compound, space group, functional, result
C16H6O10Ti2, I4122, r²SCAN+rVV10 shifted to the HSE06 gap, RI (long-wavelength limit) 1.57; high-frequency dielectric constant ε_∞ 2.48; n at 589 nm 1.63; long-wavelength birefringence 0.212; Δn(589 nm) 0.246; constringence 13
C2H12Br4HgN6, C2/c, r²SCAN+rVV10 shifted to the HSE06 gap, RI (long-wavelength limit) 1.78; high-frequency dielectric constant ε_∞ 3.16; n at 589 nm 1.83; long-wavelength birefringence 0.070; Δn(589 nm) 0.070; constringence 22
C12H12Cl4N2O2Pu, P-1, r²SCAN+rVV10 shifted to the HSE06 gap, RI (long-wavelength limit) 1.88; high-frequency dielectric constant ε_∞ 3.54; n at 589 nm 1.98; long-wavelength birefringence 0.432; Δn(589 nm) 0.563; direct optical absorption onset E_onset at 1 μm⁻¹ 3.07 eV
C9H11N3O2S, P-1, r²SCAN+rVV10 shifted to the HSE06 gap, RI (long-wavelength limit) 1.93; high-frequency dielectric constant ε_∞ 3.71; n at 589 nm 2.06; long-wavelength birefringence 0.738; Δn(589 nm) 0.972; direct optical absorption onset E_onset at 1 μm⁻¹ 3.31 eV
Mn2BaAsP, I4mm, r²SCAN shifted to the HSE06 gap, RI (long-wavelength limit) 3.31; high-frequency dielectric constant ε_∞ 10.9; n at 589 nm 3.75; long-wavelength birefringence 0.110; Δn(589 nm) 0.342; direct optical absorption onset E_onset at 1 μm⁻¹ 1.21 eV
CsRbV2Cl8, R-3, r²SCAN+U+rVV10 shifted to the HSE06 gap, RI (long-wavelength limit) 1.68; high-frequency dielectric constant ε_∞ 2.81; n at 589 nm 1.71; long-wavelength birefringence 0.001; Δn(589 nm) 0.002; constringence 26
BiCsGeS4, P2_1/c, r²SCAN+rVV10 shifted to the HSE06 gap, RI (long-wavelength limit) 2.47; high-frequency dielectric constant ε_∞ 6.12; n at 589 nm 2.66; long-wavelength birefringence 0.124; Δn(589 nm) 0.180; constringence 9.4
Li3SbSe3, R3c, r²SCAN shifted to the HSE06 gap, RI (long-wavelength limit) 2.44; high-frequency dielectric constant ε_∞ 5.94; n at 589 nm 2.64; long-wavelength birefringence 0.247; Δn(589 nm) 0.308; constringence 8.9